crystal, symmetry, case, functional, remark, result
Mg2VO3, P-3m1, "temperature: 300, mass of: V, mass: 24.3", "Boltzmann equation in r²SCAN+U, with V's mass set to 24.3", without scattering by spins, "mean lattice thermal conductivity at 300 K by the Boltzmann equation in r2SCAN+U, with one element's mass changed 42.29 W/(m K); lattice thermal conductivity in its best direction at 300 K by the Boltzmann equation in r2SCAN+U, with one element's mass changed 43.79 W/(m K); lattice thermal conductivity in its worst direction at 300 K by the Boltzmann equation in r2SCAN+U, with one element's mass changed 41.55 W/(m K); ratio of the best direction's lattice thermal conductivity to the worst's at 300 K by the Boltzmann equation in r2SCAN+U, with one element's mass changed 1.05; mean lattice thermal conductivity with one isotope of each element at 300 K by the Boltzmann equation in r2SCAN+U, with one element's mass changed 47.69 W/(m K); lattice thermal conductivity along a at 300 K by the Boltzmann equation in r2SCAN+U, with one element's mass changed 41.55 W/(m K)"
CsHo3Te5, Pnma, -, HSE, 4f levels left out, calculated least direct gap 1.36 eV; calculated band gap with spin-orbit coupling 1.10 eV; calculated least direct gap with spin-orbit coupling 1.10 eV
tetragonal Mn7SnN2, P4/mmm, -, r²SCAN, -, net spin moment (with spin-orbit coupling) 2.78 μB per formula unit
monoclinic Sc6Ge2Se3S, C2/m, -, r²SCAN, -, unscreened plasma energy of free electrons 3.77 eV; least unscreened plasma energy over polarisations 3.35 eV; lowest plasmon 17.85 eV; sunlight absorbed by an opaque piece 58 %; daylight through a 10 nm film 38 %; width of hyperbolic range 0.00 eV
FePtSi2, Pmc21, -, r²SCAN, -, largest atomic moment 1.29 μB; magnetisation 0.00 T; size of the spin polarisation at Fermi level 0.00 %; lead of parallel spins over the best other order -19.6 meV per magnetic atom
monoclinic YBiSe3, P2_1/m, at a temperature of 300 K, r²SCAN+rVV10, -, frequency below which heat is carried (50%) 24 cm-1; frequency below which heat is carried (90%) 100 cm-1
monoclinic FeCo6Ga3(010) surface, P2_1/m, film 6.0 angstroms in thickness, vdW-DF-cx, doubtful: it includes the strain energy of another functional's geometry, surface energy 2.26 J/m2
PtSe2, R-3m, -, r²SCAN+rVV10, -, rms displacement along one axis at 0 K (Pt) 0.030 Å; rms displacement along one axis at 0 K (Se) 0.039 Å
monoclinic SrCa4O5, C2/m, -1.6% isotropic strain within the (001) plane, r²SCAN, -, volume 14.1 Å³/atom
monolayer MoSi2N4 on ZrTe2, -, -, r²SCAN+rVV10 with HSE06 band edges, "this method failed a lab check: a barrier's change between two contacts, against spectra", electron barrier 1.36 eV; hole barrier 1.02 eV
cubic perovskite BaRuO3, Pm-3m, -, r²SCAN, "metallic, and in good metals electrons carry most of the heat", bulk over shear modulus 1.76; longitudinal sound speed 6.48 km/s; transverse sound speed 3.69 km/s; mean sound speed 4.10 km/s; Debye temperature 520 K; minimum lattice thermal conductivity 1.4 W/(m K)
RaAgSF, P4/nmm, -, SCAN, -, hole mass (harmonic mean over directions) 0.804 m_e
rhombohedral Cd3MgS4, R-3m, -, HSE, -, calculated band gap 1.68 eV
monoclinic In2TeSe, Cm, -, G0W0 with spin-orbit coupling, -, calculated band gap 1.09 eV
MoSnS2Te2, P-3m1, -, r²SCAN+rVV10, doubtful: the cell's symmetry or starting geometry may have kept it from a lower structure, density 6.280 g/cm³; mean distance to the nearest neighbour 2.824 Å; lattice constant a 3.224 Å; lattice constant c 15.68 Å; mean distance from the Mo site to its 6 nearest neighbours 2.424 Å
BaH2TeO2F4, Pmn21, "Sb substituting for Te, 1 in 4", r²SCAN+D3(BJ), -, net spin moment of the cell 1 μB; largest spin moment on one atom 0.191 μB